r²SCAN+rVV10 gives MnNaTe₂ [Pc] a net magnetic moment of 0.00 μB per formula unit.
DFT-HSE06 predicts that Mg2SnSiP4 [I-4] has a net magnetic moment of 0.00 μB per formula unit.